Calculated properties

tetragonal praseodymium aluminum germanide PrAlGe in #109, (1 1 2) face, Ge termination above Pr by r2SCAN meta-GGA -> work function 3.94 eV
tetragonal TbMgSn intermetallic in #139, (1 1 0) face, TbSn termination above Mg by r2SCAN meta-GGA -> work function 4.10 eV